First-principles data

- Eu$_{4}$BrCl$_{6}$F (Pmn2$_{1}$, no. 31): r2SCAN+U, with Eu²⁺ and U = 5 eV E$_{g}$ (r2SCAN+U, 4f electrons included) 3.51 eV